First-principles data

With r²SCAN+rVV10, we obtain for monoclinic Ba₃CuAg (space group C2/m) a shear modulus of 8.0 GPa, a Young's modulus of 20.1 GPa, a Poisson ratio of 0.26, a density of 4.73 g/cm³, a hydrostatic bulk modulus of 13.3 GPa and a universal anisotropy index of 0.51. Calculations on Mg2Pt5B (space group I4mm) with r2SCAN meta-GGA yield a shear modulus of 63.0 GPa, a Young's modulus of 166 GPa, a Poisson ratio of 0.32, a density of 13.6 g/cm³, a hydrostatic bulk modulus of 143 GPa and a universal anisotropy index of 0.54. Calculations on orthorhombic Sc₃Mg₁₃ (space group Amm2) with r2SCAN meta-GGA yield a shear modulus of 19.8 GPa, a Young's modulus of 51.6 GPa, a Poisson ratio of 0.30, a density of 2.05 g/cm³, a hydrostatic bulk modulus of 43.5 GPa and a universal anisotropy index of 6.8. With r2SCAN meta-GGA, we obtain for orthorhombic YSc₅In₆ (space group Immm) a shear modulus of 37.0 GPa, a Young's modulus of 94.1 GPa, a Poisson ratio of 0.27, a density of 6.03 g/cm³, a hydrostatic bulk modulus of 69.1 GPa and a universal anisotropy index of 1.4. Calculations on orthorhombic SrNiPdAl₅ (space group Imm2) with r2SCAN meta-GGA yield a shear modulus of 53.6 GPa, a Young's modulus of 132 GPa, a Poisson ratio of 0.23, a density of 4.43 g/cm³, a hydrostatic bulk modulus of 81.9 GPa and a universal anisotropy index of 0.19. Calculations on orthorhombic Na₂ZnS₂ (space group Ibam) with r2SCAN meta-GGA yield a shear modulus of 16 GPa and a Young's modulus of 41 GPa. With r2SCAN meta-GGA, we obtain for rhombohedral NaTaN₂ (space group R3̄m) a shear modulus of 107 GPa, a Young's modulus of 258 GPa, a Poisson ratio of 0.21, a density of 8.10 g/cm³, a hydrostatic bulk modulus of 136 GPa and a universal anisotropy index of 1.8. Calculations on orthorhombic Na₂NiAlF₇ (space group Imma) with r²SCAN+U yield a shear modulus of 42.0 GPa, a Young's modulus of 106 GPa, a Poisson ratio of 0.26, a density of 3.40 g/cm³, a hydrostatic bulk modulus of 72.7 GPa and a universal anisotropy index of 0.19. Calculations on orthorhombic La₂Au (space group Pnma) with r2SCAN meta-GGA yield a shear modulus of 15 GPa and a Young's modulus of 40 GPa. With r2SCAN meta-GGA, we obtain for cubic K₂SiF₆ (space group Fm3̄m) a shear modulus of 12 GPa and a Young's modulus of 31 GPa. Calculations on tetragonal Y₂MgNi₃Ge₄ (space group P4̄m2) with r2SCAN meta-GGA yield a shear modulus of 56.1 GPa, a Young's modulus of 144 GPa, a Poisson ratio of 0.28, a density of 6.61 g/cm³, a hydrostatic bulk modulus of 111 GPa and a universal anisotropy index of 0.24. With r2SCAN meta-GGA, we obtain for tetragonal SrPd₂InGe (space group P4/nmm) a shear modulus of 25.2 GPa, a Young's modulus of 68.8 GPa, a Poisson ratio of 0.37, a density of 7.61 g/cm³, a hydrostatic bulk modulus of 84.1 GPa and a universal anisotropy index of 0.69. With r²SCAN+rVV10, we obtain for monoclinic C₁₄H₁₄CoN₈O₂ (space group P2₁/c) a shear modulus of 8.2 GPa, a Young's modulus of 21.0 GPa, a Poisson ratio of 0.28, a density of 1.72 g/cm³, a hydrostatic bulk modulus of 14.3 GPa and a universal anisotropy index of 3.0. With r2SCAN meta-GGA, we obtain for tetragonal NbP (space group I4₁md) a shear modulus of 117 GPa and a Young's modulus of 292 GPa. With r2SCAN meta-GGA, we obtain for trigonal CaAlSi₂ (space group P3̄m1) a shear modulus of 39.9 GPa, a Young's modulus of 98.9 GPa, a Poisson ratio of 0.24, a density of 2.43 g/cm³, a hydrostatic bulk modulus of 60.3 GPa and a universal anisotropy index of 0.65. Calculations on tetragonal La₂AgZn₃Ge₄ (space group P4̄m2) with r2SCAN meta-GGA yield a shear modulus of 40.0 GPa, a Young's modulus of 103 GPa, a Poisson ratio of 0.29, a density of 7.20 g/cm³, a hydrostatic bulk modulus of 82.2 GPa and a universal anisotropy index of 0.17.